Compound & Symmetry & Functional & Volume of the unit cell (hexagonal axes) [Å³] & Number of formula units Z & Volume per atom [Å³] \\
\hline
PdHf$_{8}$Ge$_{4}$Te$_{8}$ & R3m, #160 & r2SCAN & 1666 & 3 & 26.45 \\